Simulation summary

compound & symmetry & system & method & remark & result \\
\hline
K4Pa3USe8 & R-3m & - & r2SCAN+rVV10 & - & average QTAIM charge of K 0.79 e; average QTAIM charge of Pa 1.87 e; average QTAIM charge of U 1.76 e; average QTAIM charge of Se -1.32 e \\
Ta2NbV & P4/mmm & - & r2SCAN & - & volume-normalised absorption cross-section of a small spherical particle in water over 400–700 nm 14 μm²/μm³; volume-normalised absorption cross-section of a small spherical particle in water over 700–1350 nm 4.4 μm²/μm³ \\
Bi2MgPtO6 & P21/c & electrons & HSE06 + spin-orbit coupling & - & Seebeck coefficient at 300 K and a carrier concentration of 1e+18 cm⁻³ -536 μV/K; Seebeck coefficient at 300 K and a carrier concentration of 1e+19 cm⁻³ -341 μV/K; Seebeck coefficient at 300 K and a carrier concentration of 1e+20 cm⁻³ -166 μV/K; Seebeck coefficient at 300 K and a carrier concentration of 1e+21 cm⁻³ -55 μV/K \\
Al$_3$La$_4$O$_{10}$ & I4/mmm, #139 & - & r2SCAN & - & ε′(633 nm) 3.1; imaginary part of the dielectric function at 633 nm 1.7 \\
KErS$_2$O$_8$ & P2$_1$/c, #14 & 300 K & r2SCAN & - & cubic anharmonic force as a percentage of the harmonic force at classical thermal displacements 13 \\
Al$_6$Te$_2$Se$_3$S & P3m1, #156 & - & rev-vdW-DF2 & - & K$_0$ 29 GPa \\
Sr$_3$GeO & Pnma, #62 & Ge$_{O}$ center & HSE06 & - & (+1/0) level relative to the valence band maximum 0.43 eV; donor ionization energy (+1/0) 0.31 eV; acceptor ionization energy (0/−1) 0.46 eV; (0/−1) level's depth below the conduction band minimum 0.27 eV; (−1/−2) level relative to the valence band maximum 0.71 eV; (−1/−2) level's depth below the conduction band minimum 0.02 eV \\
AlNiZr & P-62m, #189 & (10-10) surface, film 17.8 angstroms in thickness & r2SCAN & - & surface energy γ 2.28 J m⁻² \\
BiBa$_2$SbSe$_5$ & Cmc2$_1$, #36 & - & r2SCAN+rVV10 & - & average QTAIM charge of Ba 1.46 e; average QTAIM charge of Bi 1.14 e; average QTAIM charge of Sb 0.94 e; average QTAIM charge of Se -1.00 e \\
MgCaGe$_2$S$_6$ & C2/c, #15 & - & HSE06 & - & theoretical energy band gap 2.35 eV \\
Ag2BeGeSe4 & I-4 & Se vacancy & r2SCAN with HSE06 band edges & - & photoluminescence linewidth at 300 K for recombination of a conduction-band electron with the defect in charge state +1 0.34 eV \\
B20 PtAl & P213 & - & HSE06 & doubtful & DOS within ~0.4 eV of E$_F$ 0.159 states/eV per atom \\
In$_2$Pt$_8$As & P4/mmm, #123 & (113) surface & r2SCAN & - & surface energy γ 1.39 J m⁻² \\
LiNbO2 & P63/mmc & Na substituting for Nb, 1 in 8 & HISS & doubtful: the step to a band edge, which was taken from another method's bands, may not hold here & theoretical gap between the highest occupied and lowest unoccupied levels 0.125 eV \\
ZnSeO$_3$ & Pnma, #62 & F$_{O}$ center, 8d: 0.19, 0.08, 0.37 & r2SCAN with HSE06 band edges & - & no-phonon line energy for electron trapping by the defect in charge state +1 2.64 eV; E$_{rel}$ (e⁻ capture at q = +1) 1.71 eV; mean phonon energy ħω for electron capture at q = +1 44 meV; lower-bound Huang-Rhys factor for capture of an electron by the defect with charge +1 38.6; classical electron capture barrier ΔE$_b$ (initial charge +1) 0.12 eV; photoluminescence peak energy for radiative recombination of a conduction-band electron with the defect in charge state +1 0.93 eV \\
TiCu$_3$Cs$_2$F$_{12}$ & P2$_1$/c, #14 & - & r2SCAN & - & rms displacement u$_{rms}$ of Cs along [100] at T = 298 K 0.188 angstrom; square root of the b-axis mean-square displacement of Cs at 298 K 0.159 angstrom; root-mean-square displacement of cesium along the c axis at 298 K 0.153 angstrom; rms displacement u$_{rms}$ of Cu along [100] at T = 298 K 0.114 angstrom; square root of the b-axis mean-square displacement of Cu at 298 K 0.093 angstrom; root-mean-square displacement of copper along the c axis at 298 K 0.092 angstrom \\
Ga$_8$Ni$_4$Mg & I4/mmm, #139 & - & r2SCAN & - & ε′(633 nm) -4.8; imaginary part of the dielectric function at 633 nm 19 \\
Rh$_4$NiTi$_5$ & P4/mmm, #123 & - & r2SCAN & - & magnetization M 0.00 μ_B/atom \\
Bi2MgO5 & Pbca & Mg vacancy & r2SCAN with HSE06 band edges & further charges may be stable & (+3/0) level relative to the valence band maximum 0.87 eV; (+3/0) level's depth below the conduction band minimum 0.79 eV; (0/−2) level relative to the valence band maximum 1.09 eV; (0/−2) level's depth below the conduction band minimum 0.57 eV \\
InScO$_3$ & R-3, #148 & n-type carriers & HSE06 + spin-orbit coupling & - & Seebeck coefficient at 600 K and a carrier concentration of 1e+18 cm⁻³ -480 μV/K; Seebeck coefficient at 600 K and a carrier concentration of 1e+19 cm⁻³ -285 μV/K; Seebeck coefficient at 600 K and a carrier concentration of 1e+20 cm⁻³ -115 μV/K \\
Ga$_2$V$_8$C$_3$N$_3$ & P-3m1, #164 & - & r2SCAN & - & intraband plasma frequency 1.73 eV; v$_F$,rms 1.57 ×10⁵ m/s; resistivity–mean free path product (ρλ) 29.8 ×10⁻¹⁶ Ω m²; minimum plasma frequency 0.49 eV; ħω_p (max) 2.09 eV; ρ × λ (best axis) 20.5 ×10⁻¹⁶ Ω m² \\
SrAg2SnF8 & P2/m & - & r2SCAN & - & atomic volume 15.1 A^3/atom \\
digenite (Cu$_9$S$_5$) & - & - & r2SCAN & - & intraband plasma frequency 2.11 eV; v$_F$,rms 2.74 ×10⁵ m/s; resistivity–mean free path product (ρλ) 31.6 ×10⁻¹⁶ Ω m²; minimum plasma frequency 1.29 eV; ħω_p (max) 2.41 eV; ρ × λ (best axis) 24.5 ×10⁻¹⁶ Ω m² \\
Hf$_2$Te$_{13}$ & C2/m, #12 & - & r2SCAN+D4 & - & K$_0$ 20 GPa \\
CaSbAsO6 & P312 & - & HSE06+BSE & - & binding energy of the lowest Q = 0 exciton 0.737 eV; E$_{opt}$ (first bright exciton) 4.667 eV; 589 nm refractive index with excitonic contributions included 1.945 \\
Ga$_2$Ca$_3$Sb$_4$ & C2/c, #15 & - & MACE-MPA-0 (machine-learned potential) & - & K$_0$ 34 GPa \\
cubic HfB$_{12}$(100) covered by body-centered cubic Ta(110), coincidence cell 2 & - & - & r2SCAN+rVV10 & - & ideal work of separation (W$_{sep}$) 5.04 J m⁻²; shortest film–substrate distance 2.16 angstrom; work function of Ta minus that of HfB$_{12}$ 0.262 eV \\
InHf$_4$GeN$_2$ & P-6m2, #187 & fixed Hf$_4$InSnN$_2$ cell & PBEsol+SOC & - & DOS within ~0.2 eV of E$_F$ 0.374 states/eV per atom \\
Al$_9$Pt$_3$Y & R32, #155 & - & r2SCAN & - & g(E$_F$) 0.14 per eV per atom \\
Ac$_3$AsS$_5$Cl$_2$ & Cc, #9 & - & r2SCAN+rVV10 & - & number of 3p electrons per sulfur atom in filled states 4.6; occupied S 3p band center relative to the valence band maximum -1.64 eV; number of 3p electrons per chlorine atom in filled states 5.4; occupied Cl 3p band center relative to the valence band maximum -2.72 eV \\
Co$_2$CaCsCl$_8$ & P-1, #2 & - & r2SCAN+U+rVV10 & - & NN Co–Cl separation 2.20 angstrom; NN Ca–Cl separation 2.72 angstrom; NN Cs–Cl separation 3.61 angstrom \\
CuCd2(PO4)2 & P-1 & at 300 K & r2SCAN & - & Λ$_{median}$ of heat-carrying phonons 32 nm; median group speed of heat-conducting phonon modes 2.4 km/s; median relaxation time of heat-carrying phonons 11 ps \\